compound, space group, case, functional, remark, result
Au2AsP2, C2/m, holes, HSE06 + spin-orbit coupling, -, highest power factor over relaxation time (300 K) 9.4 ×10¹⁰ W/(m K² s); highest power factor over relaxation time (600 K) 25 ×10¹⁰ W/(m K² s); highest power factor over relaxation time (900 K) 41 ×10¹⁰ W/(m K² s)
Mg3Pd4Pt3P2, Cmmm, -, DFT-r2SCAN, -, permittivity at 633 nm (ε1) -8.3; permittivity at 633 nm (ε2) 23
RbMoTeO₆, P312, uniaxially strained by -0.5% along [0001], DFT-PBEsol, -, volume 16.8 Å³ per atom
Si (100) grown on SrAl₄O₇ (110), -, -, r²SCAN+rVV10 with HSE06 band edges, -, valence offset (film less substrate) 3.90 eV; conduction offset (film less substrate) -0.573 eV
NaCaVO₄, Cmcm, -, r²SCAN + spin-orbit coupling, -, valence spin splitting 0.00 meV; valence spin splitting coefficient α 0.00 eV Å; conduction spin splitting 0.00 meV; conduction spin splitting coefficient α 0.00 eV Å
P2Te, C2/m, -, r²SCAN+rVV10, -, interband ε2 (3 eV) 11; interband ε2 (5 eV) 14
TlBi₂Cl₇, P1̄, "neutral Tl monovacancy (V_Tl), 40-atom simulation cell", DD-r²SCANH, -, computed widest gap near the Fermi level 2.531 eV; computed gap between filled and empty levels 1.918 eV; net spin moment of the cell 1 μB; largest spin moment on one atom 0.320 μB
FrCs3I4, Cmmm, -, TASK, doubtful, hole mass (harmonic mean over directions) 1.790 m_e
IrPt2Al2, P-3m1, at 5 GPa, r²SCAN+rVV10, -, volume 14.7 Å³ per atom
K2Hg3V2O8(OH)2, C2/m, -, DFT-r2SCAN, -, energy above hull 27 meV/atom; cohesive energy 4.00 eV/atom; density 5.43 g/cm³; formation energy with spin-orbit coupling -1.602 eV/atom
Sr3RuN3, P63/m, -, DFT-r2SCAN, -, volume 19.8 Å³ per atom
Ag₂VF₆, P4₂/mnm, "(101)-oriented surface, Ag termination above F, from the bulk band edges", r²SCAN+U, -, surface ionization energy 6.89 eV